{"formula": "IrPdLi₄O₆", "sg": "C2", "xc": "r²SCAN", "volume of the conventional unit cell [Å³]": 219.6, "number of atoms in the cell": 24, "volume per atom [Å³]": 9.150}
{"formula": "Li₂FCl", "sg": "P3m1", "xc": "r²SCAN", "volume of the conventional unit cell (Z = 1) [Å³]": 60.04}
{"formula": "Ga₃Ru₇", "sg": "C2/m", "xc": "MACE-MPA-0 (machine-learned potential)", "volume of the conventional unit cell (Z = 2) [Å³]": 282.7, "volume per atom [Å³]": 14.13}
{"formula": "CsSiH₃", "sg": "P2₁/m", "xc": "r²SCAN", "volume of the conventional unit cell (Z = 2) [Å³]": 212.6, "volume per atom [Å³]": 21.26}
{"formula": "MoSnS₂Se₂", "sg": "P-6m2", "xc": "optB86b-vdW", "volume of the conventional unit cell [Å³]": 128.0, "number of atoms in the cell": 6}
{"formula": "ULi₄O₅", "sg": "I4/m", "xc": "r2SCAN+rVV10+SOC", "volume of the conventional unit cell (Z = 2) [Å³]": 195.4, "volume per atom [Å³]": 9.772}
{"formula": "face-centered cubic tungsten", "xc": "SevenNet-l3i5 (machine-learned potential)", "volume of the conventional unit cell [Å³]": 66.23, "number of atoms in the cell": 4}
{"formula": "ordered CdTe₀.₅Se₀.₅", "sg": "Pna2₁", "xc": "r2SCAN+rVV10", "volume of the conventional unit cell (16 atoms) [Å³]": 502.1}
{"formula": "CaMnB2O5", "sg": "P21/c", "xc": "r2SCAN+U", "volume of the conventional unit cell (Z = 8) [Å³]": 782.6, "volume per atom [Å³]": 10.87}
{"formula": "InAl4P5", "sg": "Imm2", "xc": "PBEsol", "volume of the conventional unit cell [Å³]": 426.6, "number of formula units Z": 2}
{"formula": "Ge₂N₂O", "sg": "Cmc2₁", "xc": "PET-MAD-S 1.6 (machine-learned potential)", "volume of the conventional unit cell (20 atoms) [Å³]": 274.8}
{"formula": "TlLi₂AsSe₂S₂", "sg": "Fmm2", "xc": "SevenNet-0 (machine-learned potential)", "remark": "doubtful: it relaxed to a cell whose proportions differ from the given one's by over 8%", "volume of the conventional unit cell [Å³]": 782.4, "number of formula units Z": 4}
{"formula": "ordered CdSe₀.₆Te₀.₄", "sg": "Imm2", "xc": "PET-OMAD-S (machine-learned potential)", "volume of the conventional unit cell (20 atoms) [Å³]": 608.7}
{"formula": "Cu₂La₄O", "sg": "I4/mmm", "xc": "r2SCAN+rVV10", "volume of the conventional unit cell [Å³]": 352.2, "number of atoms in the cell": 14}
{"formula": "NiSrAsH₂", "sg": "P-6m2", "xc": "r²SCAN", "volume of the conventional unit cell [Å³]": 68.80, "number of atoms in the cell": 5}
{"formula": "Al₂PAs", "sg": "Pmm2", "xc": "PW91", "volume of the conventional unit cell [Å³]": 265.6, "number of formula units Z": 3}
{"formula": "RbK5P2", "sg": "P3m1", "xc": "r²SCAN", "volume of the conventional unit cell [Å³]": 286.8, "number of atoms in the cell": 8, "volume per atom [Å³]": 35.85}
{"formula": "oxygen difluoride (OF₂)", "sg": "Fm-3m", "xc": "r2SCAN+D3(BJ)", "remark": "doubtful", "volume of the conventional unit cell [Å³]": 115.5, "number of formula units Z": 4, "volume per atom [Å³]": 9.627}
{"formula": "ordered AlP₀.₆As₀.₄", "sg": "C2", "xc": "r²SCAN", "volume of the conventional unit cell [Å³]": 428.9, "number of atoms in the cell": 20}
{"formula": "AlTiSr₂O₆", "sg": "Fm-3m", "xc": "HSE06", "volume of the conventional unit cell [Å³]": 454.3, "number of atoms in the cell": 40}
{"formula": "La₃GeN", "sg": "P4/mbm", "xc": "PBEsol", "volume of the conventional unit cell (10 atoms) [Å³]": 244.0}
{"formula": "Al₃NbTi₃", "sg": "P6₃/m", "xc": "r²SCAN", "volume of the conventional unit cell (14 atoms) [Å³]": 228.5}
{"formula": "TmPb₂SbO₆", "sg": "R-3", "xc": "HSE06", "volume of the conventional unit cell (hexagonal axes, 30 atoms) [Å³]": 422.1}
{"formula": "Ge₃Sn₂S₃Se₇", "sg": "P3m1", "xc": "r2SCAN+rVV10", "volume of the conventional unit cell [Å³]": 349.5, "number of formula units Z": 1, "volume per atom [Å³]": 23.30}
{"formula": "AgIr₄Sc₅", "sg": "P4/mmm", "xc": "r²SCAN", "volume of the conventional unit cell (10 atoms) [Å³]": 172.5, "volume per atom [Å³]": 17.25}
{"formula": "Sc4MgAgZn2", "sg": "R-3m", "xc": "r²SCAN", "volume of the conventional unit cell (hexagonal axes) [Å³]": 476.6, "number of atoms in the cell": 24, "volume per atom [Å³]": 19.86}
{"formula": "Hf₅C₄N", "sg": "I4/m", "xc": "r²SCAN", "volume of the conventional unit cell (20 atoms) [Å³]": 246.4, "volume per atom [Å³]": 12.32}
{"formula": "Ir₂YGeP", "sg": "I4mm", "xc": "PBEsol", "volume of the conventional unit cell (Z = 2) [Å³]": 162.6, "volume per atom [Å³]": 16.26}
{"formula": "Pb₃Te₂Se", "sg": "P-3m1", "xc": "r2SCAN+rVV10", "volume of the conventional unit cell [Å³]": 193.9, "number of formula units Z": 1}
{"formula": "Fe₃Nb₂Si", "sg": "P6₃/mmc", "xc": "r²SCAN", "volume of the conventional unit cell (Z = 2) [Å³]": 160.6}
{"formula": "Tm3Au3Sb4", "sg": "I-43d", "xc": "r²SCAN", "volume of the conventional unit cell (40 atoms) [Å³]": 944.4}
{"formula": "NdLi₇C₂", "sg": "P4/mmm", "xc": "optB88-vdW", "volume of the conventional unit cell (10 atoms) [Å³]": 197.3}